Crystal; Space group; Theory; Volume of the unit cell [Å³]; Number of atoms in the cell; Volume per atom [Å³]
AuZn5; Cmmm; OFR2; 172.7; 12; 14.39